Simulation summary

| compound | method | largest principal value of Z*(V) [e] |
|---|---|---|
| wolframite-type iron(III) vanadate | derived from Berry phases for the Born charges (r2SCAN+U) | 7.67 |